First-principles data

G0W0@PBE run on Zn2P2S6 (space group C2/m), structure from r2SCAN with the rVV10 vdW correction finished: theoretical minimum direct band gap = 3.71 eV
DFT-HSE06 run on iron tin fluoride FeSnF4 (space group C2/c) finished: theoretical minimum direct band gap = 2.43 eV, theoretical band gap with SOC = 2.41 eV
DFT-r2SCAN run on Nd3Si2O8Cl (space group C2/c) finished: specific heat at constant volume at 298 K = 0.390 J/g·K
DFT-HSE06 run on Sr3Y3ScTe8 (space group R-3m) finished: theoretical band gap = 0.00 eV
DFT-r2SCAN run on Sc2Mg2Au3 intermetallic (space group R-3m) finished: unscreened Drude ħω_p = 3.39 eV, smallest principal Drude plasma energy ħω_p = 3.30 eV, energy of the lowest plasmon mode = 10.87 eV, plasmonic FOM (−Re ε/Im ε) at 633 nm = 0.55, solar absorptance at zero transmittance = 37 %, T_lum (film thickness 10 nm) = 31 %
DFT-HSE06 run on KICl2 (space group P2_1/c) finished: theoretical band gap = 3.46 eV
TPSS run on Ga2At3 (space group I41/amd), -1.5% biaxial strain in the (110) plane (remark: doubtful) finished: density of states within about 0.2 eV of the Fermi energy = 0.153 states/eV per atom
r2SCAN with HSE06 band edges run on Y2MoO3(SeO3)3 (space group P-1), Mo vacancy, growth conditions giving the lowest defect formation energy finished: defect formation energy ΔH_D,q (q = 0, E_F = E_V) = 6.66 eV